Calculated properties

crystal	space group	functional	remark	result
Sr2Ir2Ga2B	C2/m	r2SCAN	-	elastic constant (C46) -1.0 GPa
Mg₂PdO₄ (magnesium palladium oxide)	Imma, orthorhombic	r2SCAN+SOC	The undoped crystal's own electrons and holes change the coefficient by 10 μV/K or more up to 10¹⁹ per cm³ at 900 K, and the second set's often at heavier doping and lower temperature too. Those values hang on the gap, and on giving electrons and holes the same relaxation time. r2SCAN usually makes a gap too narrow. HSE06 gives these bands a gap of 2.47 eV	undoped Seebeck coefficient (a, 600 K) -115 μV/K; undoped Seebeck coefficient (a, 900 K) -75 μV/K; undoped Seebeck coefficient (b, 600 K) -974 μV/K; undoped Seebeck coefficient (b, 900 K) -723 μV/K; undoped Seebeck coefficient (c, 600 K) -101 μV/K; undoped Seebeck coefficient (c, 900 K) 7 μV/K
CsTl₂CaCl₅ (cesium thallium calcium chloride)	Immm, orthorhombic	r2SCAN+rVV10	-	electron density of states mass 2.9 m_e; effective density of conduction states at 300 K 1.2e+20 per cm³; distance to the next conduction band 0.18 eV; hole mass 0.96 m_e; hole density of states mass 1.3 m_e; effective density of valence states at 300 K 3.9e+19 per cm³
glassy AlYSiBOx (Al:Y:Si:B = 38:23:21:18)	-	r2SCAN	a learned potential made the glass	static dielectric constant 8.442